Simulation summary

compound, symmetry, functional, result
CdCO3, Pnma, r2SCAN, conventional cell volume (20 atoms) 236.6 Å³; volume per atom 11.83 Å³
dehydroxylated pyrophyllite (Al2Si4O11), -, MACE-MPA-0+D3(BJ) (machine-learned potential), conventional cell volume (17 atoms) 223.7 Å³; volume per atom 13.16 Å³